DFT results

PdSe6Br2 (P-1, #2), n-type conduction; r2SCAN + SOC (remark: The undoped crystal's own electrons and holes change the coefficient by 10 μV/K or more up to 10¹⁹ per cm³ at 900 K, and the second set's often at heavier doping and lower temperature too. Those values hang on the gap, and on giving electrons and holes the same relaxation time. r2SCAN usually makes a gap too narrow. HSE06 gives these bands a gap of 1.60 eV); S (300 K, doping 1e+18 cm⁻³) -648 uV/K; S (300 K, doping 1e+19 cm⁻³) -450 uV/K; S (300 K, doping 1e+20 cm⁻³) -255 uV/K; S (300 K, doping 1e+21 cm⁻³) -87 uV/K
(110) Zr3Au2Al surface (Fd-3m, #227), outermost layer half a plane of Au, subsurface 2 Zr; DFT (r2SCAN); E_vac − E_F 3.57 eV
ScPtZnAl (F-43m, #216); DFT (r2SCAN) (remark: metallic, and in good metals electrons carry most of the heat); K/G 3.49; longitudinal speed of sound 4.62 km/s; transverse sound velocity 2.11 km/s; average sound velocity 2.37 km/s; Debye temperature (Θ_D) 281 K; minimum lattice thermal conductivity κ_min 0.78 W m⁻¹ K⁻¹
Li2PtTeO6 (Pnn2); DFT (r2SCAN); computed min. direct gap (incl. SOC) 2.19 eV
Mg6Ir2Zn (P42/mnm, #136); DFT (r2SCAN); average volume of magnesium atoms by Bader partitioning 6.4 Å³; average volume of iridium atoms by Bader partitioning 46.3 Å³; average volume of zinc atoms by Bader partitioning 20.3 Å³
MnCo2Ga8 (I4/mmm, #139); DFT (r2SCAN); maximum local magnetic moment 2.56 Bohr magnetons; magnetization 0.20 T; magnitude of the spin polarisation P at the Fermi energy 83 %; energy change from FM to the most stable non-FM ordering 27 meV per magnetic atom
MnSc6O12 (R-3, #148); r2SCAN+U shifted to the HSE06 gap; computed absorption onset energy minus bandgap 0.07 eV; absorption threshold for vertical transitions at α = 10 μm⁻¹ 1.92 eV; direct contribution to the absorption coefficient at 589 nm 21 per μm; theoretical maximum power conversion efficiency of a 0.5 μm thick solar cell from direct absorption 31.2 %
ScRhGe (Pnma, #62); DFT (r2SCAN); electric field gradient (EFG) V_zz at germanium nuclei 4.87 ×10²¹ V/m²; germanium electric field gradient (EFG) asymmetry parameter 0.40; magnitude of e²qQ/h at the Ge site 23.1 MHz; Ge NQR frequency ν_NQR (highest line) 3.80 MHz